DFT results

We ran r2SCAN+rVV10 on InGaO3(0001) with a BaZnO2(10-10) overlayer and found that its work of separation is 2.30 J m-2, its shortest distance across the interface is 1.78 angstrom and its interface dipole is -2.01 eV.
When BaSb2O6(10-12) with a BaMoO4(001) overlayer is calculated with r2SCAN+rVV10, the work of separation is 0.961 J m-2, the shortest distance across the interface is 2.07 angstrom and the interface dipole is -0.664 eV.